Simulation summary

HSE06 with spin–orbit coupling gives holes in rutile GeO$_{2}$ a Seebeck coefficient at 900 K (doping 1e+18 per cm³) of 683 μV/K, a Seebeck coefficient at 900 K (doping 1e+19 per cm³) of 486 μV/K, a Seebeck coefficient at 900 K (doping 1e+20 per cm³) of 291 μV/K and a Seebeck coefficient at 900 K (doping 1e+21 per cm³) of 127 μV/K. HSE06 with spin–orbit coupling gives electrons in the conduction band of kappa-Al$_{2}$O$_{3}$ a Seebeck coefficient at 900 K (doping 1e+18 per cm³) of -513 μV/K, a Seebeck coefficient at 900 K (doping 1e+19 per cm³) of -317 μV/K and a Seebeck coefficient at 900 K (doping 1e+20 per cm³) of -139 μV/K. r2SCAN with spin–orbit coupling predicts that holes in In$_{2}$AlAs$_{3}$ [I$\bar{4}$m2, no. 119] (remark: The undoped crystal's own electrons and holes change the coefficient by 10 μV/K or more up to 10¹⁸ per cm³ at 900 K, and the second set's often at heavier doping and lower temperature too. Those values hang on the gap, and on giving electrons and holes the same relaxation time. r2SCAN usually makes a gap too narrow. HSE06 gives these bands a gap of 1.03 eV) has a Seebeck coefficient at 900 K (doping 1e+18 per cm³) of 545 μV/K, a Seebeck coefficient at 900 K (doping 1e+19 per cm³) of 439 μV/K, a Seebeck coefficient at 900 K (doping 1e+20 per cm³) of 255 μV/K and a Seebeck coefficient at 900 K (doping 1e+21 per cm³) of 113 μV/K. HSE06 with spin–orbit coupling predicts that electrons in the conduction band of Mg$_{2}$TeS [R3m, no. 160] has a Seebeck coefficient at 900 K (doping 1e+18 per cm³) of -462 μV/K, a Seebeck coefficient at 900 K (doping 1e+19 per cm³) of -269 μV/K and a Seebeck coefficient at 900 K (doping 1e+20 per cm³) of -108 μV/K. r2SCAN with spin–orbit coupling gives holes in Na$_{3}$Al(HPO$_{4}$)(PO$_{4}$)(OH) [C2/m, no. 12] (remark: The holes are so heavy that they may hop rather than move in bands, which the calculation assumes) a Seebeck coefficient at 900 K (doping 1e+18 per cm³) of 804 μV/K, a Seebeck coefficient at 900 K (doping 1e+19 per cm³) of 606 μV/K, a Seebeck coefficient at 900 K (doping 1e+20 per cm³) of 408 μV/K and a Seebeck coefficient at 900 K (doping 1e+21 per cm³) of 212 μV/K. r2SCAN with spin–orbit coupling predicts that electrons in Sb(SeO3)F [P21/m] has a Seebeck coefficient at 900 K (doping 1e+18 per cm³) of -780 μV/K, a Seebeck coefficient at 900 K (doping 1e+19 per cm³) of -581 μV/K, a Seebeck coefficient at 900 K (doping 1e+20 per cm³) of -383 μV/K and a Seebeck coefficient at 900 K (doping 1e+21 per cm³) of -188 μV/K. r2SCAN with spin–orbit coupling predicts that holes in MgCdTe$_{2}$ [Pmc2$_{1}$, no. 26] has a Seebeck coefficient at 900 K (doping 1e+18 per cm³) of 665 μV/K, a Seebeck coefficient at 900 K (doping 1e+19 per cm³) of 467 μV/K, a Seebeck coefficient at 900 K (doping 1e+20 per cm³) of 273 μV/K and a Seebeck coefficient at 900 K (doping 1e+21 per cm³) of 104 μV/K. HSE06 with spin–orbit coupling predicts that electrons in BaPtF [R-3m] has a Seebeck coefficient at 900 K (doping 1e+18 per cm³) of -214 μV/K, a Seebeck coefficient at 900 K (doping 1e+19 per cm³) of -306 μV/K and a Seebeck coefficient at 900 K (doping 1e+20 per cm³) of -148 μV/K. r2SCAN with spin–orbit coupling gives electrons in the conduction band of UO$_{2}$(OH)$_{2}$ [Cmce, no. 64] (remark: The electrons are so heavy that they may hop rather than move in bands, which the calculation assumes) a Seebeck coefficient at 900 K (doping 1e+18 per cm³) of -837 μV/K, a Seebeck coefficient at 900 K (doping 1e+19 per cm³) of -639 μV/K, a Seebeck coefficient at 900 K (doping 1e+20 per cm³) of -440 μV/K and a Seebeck coefficient at 900 K (doping 1e+21 per cm³) of -243 μV/K. HSE06 with spin–orbit coupling gives holes in Zn$_{3}$GaB$_{6}$PO$_{12}$ [R3m, no. 160] a Seebeck coefficient at 900 K (doping 1e+18 per cm³) of 827 μV/K, a Seebeck coefficient at 900 K (doping 1e+19 per cm³) of 629 μV/K, a Seebeck coefficient at 900 K (doping 1e+20 per cm³) of 430 μV/K and a Seebeck coefficient at 900 K (doping 1e+21 per cm³) of 228 μV/K. hybrid DFT (HSE06) predicts that holes in rock-salt PrN has a Seebeck coefficient at 900 K (doping 1e+18 per cm³) of -39 μV/K, a Seebeck coefficient at 900 K (doping 1e+19 per cm³) of 328 μV/K, a Seebeck coefficient at 900 K (doping 1e+20 per cm³) of 356 μV/K and a Seebeck coefficient at 900 K (doping 1e+21 per cm³) of 183 μV/K. r2SCAN with spin–orbit coupling predicts that holes in SnO [Pmn2$_{1}$, no. 31] has a Seebeck coefficient at 900 K (doping 1e+18 per cm³) of 683 μV/K, a Seebeck coefficient at 900 K (doping 1e+19 per cm³) of 485 μV/K, a Seebeck coefficient at 900 K (doping 1e+20 per cm³) of 290 μV/K and a Seebeck coefficient at 900 K (doping 1e+21 per cm³) of 126 μV/K.